Computed values

[r2SCAN+rVV10] InCe₂ (space group P6₃/mmc): computed energy band gap = 0.00 eV
[r2SCAN] Rb2PdF5 (space group P4/mmm): volume per atom = 19.3 Å^3/atom
[r2SCAN] Sr₂H₃B₅O₁₁ (space group C2): electron effective mass along an axis tilted 22 degrees from [101] = 0.53 m₀, m_e* along b = 0.57 m₀, electron effective mass along an axis tilted 9 degrees from [101̄] = 0.64 m₀
[PET-OMat-S+D3(BJ) (machine-learned potential)] hafnium titanate (space group I4₁md), +3.6% [001] uniaxial strain (remark: without LO-TO splitting): maximum zone-center phonon frequency (no LO-TO splitting) = 796 1/cm